trigonal LiSbTeO6 (No. 163), element: Li / r²SCAN, harmonic / root-mean-square displacement of Li along one axis at 298 K by r2SCAN: 0.203 Å
monoclinic Y2Mn3Sb3O14 (No. 12) / r²SCAN+U / energy above hull: 9 meV/atom / density: 5.84 g/cm³ / formation energy with spin-orbit coupling: -2.361 eV/atom
monoclinic SrFe2(PO4)2·2H2O (No. 12) / r²SCAN+U / hole mass (along b): 22 m_e / hole mass (at 4° from a): 42 m_e
tetragonal Ni2RuInC (No. 123) / r²SCAN / unscreened plasma energy of free electrons: 3.50 eV / least unscreened plasma energy over polarisations: 3.13 eV / lowest plasmon: 15.30 eV / sunlight absorbed by an opaque piece: 50 % / daylight through a 10 nm film: 31 % / width of hyperbolic range: 0.00 eV
tetragonal Ti5RuPd4 (No. 123) / r²SCAN with spin–orbit coupling / spin magnetisation: 0.07 T
monoclinic HfO2 (No. 14), barium–nitrogen defect pair (Ba_Hf–N_O) / HSE06 (remark: the host may rearrange around Ba_Hf–N_O(+3)) / transition level above valence band (+3/+2): 1.26 eV / transition level below conduction band (+3/+2): 4.43 eV
monoclinic Sr6AsP3 (No. 14) / r²SCAN+rVV10 / bulk over shear modulus: 1.99 / longitudinal sound speed: 3.99 km/s / transverse sound speed: 2.19 km/s / mean sound speed: 2.44 km/s / Debye temperature: 225 K / minimum lattice thermal conductivity: 0.45 W/(m K)
rhombohedral BiCuP2Se6 (No. 148) / r²SCAN with spin–orbit coupling (remark: The undoped crystal's own electrons and holes change the coefficient by 10 μV/K or more up to 10¹⁸ per cm³ at 900 K, and the second set's often at heavier doping and lower temperature too. Those values hang on the gap, and on giving electrons and holes the same relaxation time. r2SCAN usually makes a gap too narrow) / undoped Seebeck coefficient (a, 900 K): -341 μV/K / undoped Seebeck coefficient (c, 900 K): 360 μV/K
K on CdTe(001) / r²SCAN / interface energy: -1.96 J/m²
hexagonal LaHgGa (No. 194) / PBEsol / lattice constant a: 4.674 Å / lattice constant c: 7.744 Å / density: 9.274 g/cm³ / mean distance to the nearest neighbour: 2.906 Å
RhIr (R-3m) / r²SCAN / computed band gap: 0.00 eV
tetragonal NiCr2O4 / r²SCAN+U / elastic constant (C11): 325 GPa / elastic constant (C12): 135 GPa / elastic constant (C13): 160 GPa / elastic constant (C33): 206 GPa / elastic constant (C44): 79.4 GPa / elastic constant (C66): 47.3 GPa
orthorhombic MoW2N6 (No. 21), 0.5 GPa / PBEsol (remark: without LO-TO splitting) / top optical phonon: 1177 cm-1
orthorhombic Sc4NCl6 (No. 55) / r²SCAN / plasma frequency: 1.71 eV / rms Fermi velocity: 2.49 ×10⁵ m/s / resistivity times mean free path: 48.5 ×10⁻¹⁶ Ω m² / lowest plasma frequency: 0.49 eV / highest plasma frequency: 2.88 eV / resistivity times mean free path along best axis: 17.4 ×10⁻¹⁶ Ω m²
Ta2Ge (I4/mcm) / r²SCAN / states at Fermi level with spin-orbit coupling: 0.49 per eV per atom
La4HfN5 (I4) / r²SCAN / reflectance (450 nm): 24 % / reflectance (550 nm): 22 % / reflectance (633 nm): 20 % / reflectance (650 nm): 20 %